First-principles data

| Compound | Symmetry | Theory | Minimum electron effective mass m*_e,min over all directions [m_e] | Largest eigenvalue of the electron effective-mass tensor [m_e] | Electron density-of-states effective mass [m_e] | Effective density of states in the conduction band at 300 K [cm^-3] | Effective mass (holes) [m_e] | Smallest principal hole effective mass [m_e] |
|---|---|---|---|---|---|---|---|---|
| Tl2Ba2CaCu2O8 | I4/mmm | HSE06 hybrid DFT | 1.2 | 2.7 | 1.2 | 3.5e+19 | 0.65 | 0.43 |
| CuGePS | R3m | HSE06+SOC | 0.23 | 0.42 | 0.80 | 1.8e+19 | 0.51 | 0.40 |